Simulation summary

At the HSE06 level, HgCd2S3 [Cmc21] shows a calculated band gap E_g of 1.58 eV.
According to r²SCAN, Cu2Pd5 [C2/c, #15] has a Drude plasma frequency of 3.64 eV, a Fermi-surface rms average of v_F of 2.68 ×10⁵ m/s, a bulk resistivity × electron mean free path of 13.4 ×10⁻¹⁶ Ω m², a lowest plasma frequency ω_p of 3.14 eV, a largest intraband plasma frequency of 4.03 eV and a ρλ product along the best axis of 11.8 ×10⁻¹⁶ Ω m².
At the r²SCAN level, AlFe2VB4 (103) [Pmmm, #47] shows a workfunction of 4.63 eV.
According to r2SCAN+U, MnCaSr2O6 [Pm, #6] has an O–O nearest-neighbor distance of 1.46 Å, a minimum manganese–oxygen bond distance d_min of 1.77 Å, a minimum calcium–oxygen bond distance d_min of 2.15 Å and a minimum strontium–oxygen bond distance d_min of 2.55 Å.
According to r²SCAN, Pt3Pd12Ru [P4/mmm, #123] has a Drude plasma frequency of 5.15 eV, a Fermi-surface rms average of v_F of 3.48 ×10⁵ m/s, a bulk resistivity × electron mean free path of 8.49 ×10⁻¹⁶ Ω m², a lowest plasma frequency ω_p of 4.68 eV, a largest intraband plasma frequency of 5.38 eV and a ρλ product along the best axis of 7.83 ×10⁻¹⁶ Ω m².
At the r²SCAN level, Al2AgLiNa4F12 (10-14) [R3, #146] shows a surface energy of 0.61 J/m^2.
According to PBE0, the (Cu_Zn–In_Zn) defect complex in wurtzite zinc oxide [P63mc, #186] has a trap level E_t − E_v (+1/0) of 2.66 eV.
According to r²SCAN, Pt2RhRuLa6 [R3, #146] (remark: metallic, and in good metals electrons carry most of the heat) has a B/G ratio of 2.63, a longitudinal sound velocity of 2.85 km/s, a shear-wave speed c_s of 1.43 km/s, a Debye-averaged speed of sound of 1.61 km/s, a T_D of 153 K and a theoretical minimum κ_L of 0.33 W/(m K).
At the r2SCAN+rVV10 level, a VRh3(110) (Pm-3m)/Bi2Se3(0001) (R-3m) stack (remark: this method failed a lab check: work of separation) shows a work of separation of 2.20 J/m^2.
At the r²SCAN level, ScMnCoGe2 [I-4m2] shows an interband contribution to ε_2 at 0.5 eV of 34, an interband contribution to ε_2 at 0.75 eV of 29, an interband contribution to ε_2 at 1 eV of 36, an interband contribution to ε_2 at 1.25 eV of 26, an interband contribution to ε_2 at 1.5 eV of 19 and an interband contribution to ε_2 at 2 eV of 17.
According to mBEEF, magnesium telluromolybdate (MgMoTeO6) [P312, #149] (remark: doubtful) has an electron effective mass of 1.83 m₀.
At the r2SCAN+SOC level, CB electrons in silver tetrachloroaurate (AgAuCl4) [C2/c, #15] (remark: The undoped crystal's own electrons and holes change the coefficient by 10 μV/K or more up to 10¹⁸ per cm³ at 600 K and up to 10¹⁹ at 900 K, and the second set's often at heavier doping and lower temperature too. Those values hang on the gap, and on giving electrons and holes the same relaxation time. r2SCAN usually makes a gap too narrow. HSE06 gives these bands a gap of 1.83 eV) shows a thermopower S with 1e+18 carriers/cm³ at 300 K of -537 μV/K, a thermopower S with 1e+19 carriers/cm³ at 300 K of -340 μV/K, a thermopower S with 1e+20 carriers/cm³ at 300 K of -158 μV/K and a thermopower S with 1e+21 carriers/cm³ at 300 K of -32 μV/K.